Simulation summary

* orthorhombic Zn2PO5H (space group Pnnm): r²SCAN magnetic moment 0.00 μB per formula unit
* ZrTiWS7 (space group Pm): r2SCAN+rVV10 magnetic moment 0.00 μB per formula unit
* monoclinic TiS2 (space group P2_1/m): GGA-PBE magnetic moment 0.00 μB per formula unit
* monoclinic Rh2Ni8Ge (space group C2/m): r²SCAN magnetic moment 5.93 μB per formula unit
* cubic U3LaAs4 (space group Pm-3m): GGA-PBEsol (remark: another spin order may be lower) magnetic moment 7.28 μB per formula unit
* rhombohedral SrSiF6 (space group R-3m): PBE0 magnetic moment 0.00 μB per formula unit
* cubic SnRhTi (space group F-43m): r²SCAN magnetic moment 1.0 μB per formula unit
* monoclinic Pu2Pb2O7 (space group Cm): r2SCAN+U magnetic moment 6.00 μB per formula unit
* tetragonal Ti3Ba4O10 (space group I4/mmm): r²SCAN magnetic moment 0.00 μB per formula unit
* tetragonal YCoCH (space group P4_2/mmc): r²SCAN magnetic moment 0.00 μB per formula unit
* FeCo2Ni (space group Pmm2): LDA (VWN) (remark: another spin order may be lower) magnetic moment 6.09 μB per formula unit
* hexagonal perovskite NiRbCl3: B3LYP (remark: other calculations of this phase find no net moment) magnetic moment 2.0 μB per formula unit
* orthorhombic Ni5Co2Mn (space group Fmm2): MGGAC magnetic moment 11.06 μB per formula unit
* cubic HgMnCs2F6 (space group Fm-3m): GGA-PBEsol (remark: other calculations of this phase find no net moment) magnetic moment 3.0 μB per formula unit
* trigonal VHf3P4 (space group P3m1): TM (remark: other calculations of this phase find no net moment) magnetic moment 0.71 μB per formula unit
* orthorhombic AuRb2Sb (space group Cmcm): r2SCAN+rVV10 magnetic moment 0.00 μB per formula unit
* trigonal Sc5O4 (space group P-3m1): r²SCAN (remark: the magnetic order is undecided) magnetic moment 0.00 μB per formula unit
* Sc3S2 (space group R-3m): r²SCAN magnetic moment 0.87 μB per formula unit
* ThSe3 (space group P21/m): rev-vdW-DF2 magnetic moment 0.00 μB per formula unit
* LiBa4MnWTeO12 (space group Cm): r2SCAN+U (remark: the magnetic order is undecided) magnetic moment 4.0 μB per formula unit
* rhombohedral InBiSe3 (space group R3m): rev-vdW-DF2 magnetic moment 0.00 μB per formula unit
* tetragonal Hg4MgTe5 (space group I-4): HSE06+D3 magnetic moment 0.00 μB per formula unit
* SrZnH4 (space group I41/a): r²SCAN magnetic moment 0.00 μB per formula unit
* tetragonal Ga4CsAs3Se2 (space group P-4m2): r2SCAN+rVV10 magnetic moment 0.00 μB per formula unit